According to r2SCAN+D3(BJ), trigonal In5Ga3Se8 (#156) has a cell volume V of 442.7 Å³ and a number of formula units Z of 1.

At the GFN1-xTB (tight binding) level, orthorhombic InAl2P3 (#25) shows a cell volume V of 276.2 Å³, a number of atoms in the cell of 12 and a volume per atom of 23.02 Å³.

According to PBE+D3(BJ), ReSSe (R3m) has a cell volume V (hexagonal axes, 9 atoms) of 162.0 Å³.

At the r2SCAN+rVV10 level, tetragonal Ba2Bi (#139) shows a cell volume V of 532.0 Å³ and a number of atoms in the cell of 12.

At the HSE06 hybrid DFT level, tetragonal ZrTiAg (#129) shows a cell volume V (Z = 2) of 114.9 Å³ and a volume per atom of 19.15 Å³.

At the optPBE-vdW level, trigonal PdAu2Cu9 (#164) shows a cell volume V of 161.9 Å³ and a number of atoms in the cell of 12.

At the r2SCAN meta-GGA level, Co2H (P-3m1) shows a cell volume V (Z = 1) of 23.19 Å³ and a volume per atom of 7.730 Å³.

According to HSE06 hybrid DFT, tetragonal CsK2InBr4 (#139) has a cell volume V (16 atoms) of 652.2 Å³.

At the r2SCAN meta-GGA level, monoclinic Sr3Ta2O8 (#15) shows a cell volume V (Z = 4) of 795.6 Å³.

At the r2SCAN meta-GGA level, Ge3Sb4 (P63/m) shows a cell volume V of 474.6 Å³ and a number of formula units Z of 2.

According to r2SCAN meta-GGA, ScRuZn2 (Fm-3m) has a cell volume V of 241.8 Å³ and a number of atoms in the cell of 16.

According to MACE-MPA-0 (machine-learned potential), Ag7Cu3 (C2/m) has a cell volume V of 325.6 Å³ and a number of formula units Z of 2.